Computed values

Ge(SeO3)2 (space group P21/c) / DFT-r2SCAN / bulk elastic modulus 44 GPa
BaIrGa3 (space group P-1) / DFT-r2SCAN / quadrupole asymmetry parameter for barium 1 / magnitude of the Ba quadrupole coupling constant 45.6 MHz / Ba NQR frequency ν_NQR (highest line) 26.3 MHz
As2CuSb (space group No. 122) / r2SCAN+rVV10 / B/G 2.23 / longitudinal acoustic velocity 4.37 km/s / shear-wave speed cs 2.32 km/s / mean sound velocity vm 2.59 km/s / ΘD 268 K / κph,min 0.60 W m⁻¹ K⁻¹
Si4Ti2W3 (space group No. 14) / DFT-r2SCAN / volume-normalised absorption cross-section of a small spherical particle in water over 400–700 nm 17 μm²/μm³ / volume-normalised absorption cross-section of a small spherical particle in water over 700–1350 nm 5.3 μm²/μm³
CdMg2O3 (space group No. 9) / r2SCAN shifted to the HSE06 gap / E_onset (direct absorption, α = 1/μm) 3.29 eV / computed absorption onset energy minus bandgap 0.09 eV / E_onset (direct absorption, α = 10/μm) 3.91 eV / α at 589 nm (direct transitions only) 0.00 per μm / η_max of an ideal 0.5 μm thick solar cell (direct transitions only) 2.3 %
Co2HfZr3 (space group No. 42) / DFT-r2SCAN / C44 11.6 GPa / C55 34.8 GPa / C66 35.4 GPa
Na2LaBiTeS3 (space group Pm), +0.5% uniaxial strain along [001] / r2SCAN+rVV10+SOC / atomic volume 26.5 Å³ per atom
F-43m HfPdSn(110) on R-3m KDyS2(10-14) / r2SCAN+rVV10 with HSE06 band edges (remark: 4f levels left out) / valence band offset ΔEv (positive if lower in KDyS2) 2.09 eV / conduction band offset ΔEc (positive if lower in KDyS2) -0.49 eV